Computed values

We ran DFT (r2SCAN) on Cu2RuO5 (space group C2/c) and found that its net moment is 0.00 μB/atom.
We ran r2SCAN+rVV10 on Y2ZnNiSe5 (space group P-3m1) and found that its net moment is 0.00 μB/atom.
When Ba2NpAmO6 (space group C2/m) is calculated with r2SCAN+U, the net moment is 0.80 μB/atom.
We ran DFT (PBEsol) on TaCo2Be (space group P4/mmm) and found that its net moment is 0.00 μB/atom.
We ran r2SCAN+rVV10 on ReH6Cl12 (space group P-1) and found that its net moment is 0.05 μB/atom.
When Cs4La3CeS8 (space group R-3m) is calculated with r2SCAN+rVV10, the net moment is 0.06 μB/atom.
We ran DFT (r2SCAN) on Ba2Fe2OSe2F2 (space group I4/mmm) and found that its net moment is 0.00 μB/atom.
When alpha-Na3UO4 is calculated with r2SCAN+U, the net moment is 0.00 μB/atom.
When Cs6ZnCoO5 (space group Cm) is calculated with r2SCAN+U+rVV10, the net moment is 0.23 μB/atom.
Measurements on PtNi3 (Pm-3m) find a saturation moment per atom of 0.38 μB (Cu3Au type (L1_2), ordered, annealed, ordered; extrapolated to 0 K). We ran AM05 on L12 PtNi3 (space group Pm-3m) and found that its net moment is 0.57 μB/atom.
When RbSn3Sb3 (space group P3m1) is calculated with hybrid DFT (HSE06), the net moment is 0.00 μB/atom.
We ran DFT (PBEsol) on Y3Ni2MnAl3 (space group P-62m) (-2.25% (0001) biaxial strain) and found that its net moment is 0.33 μB/atom.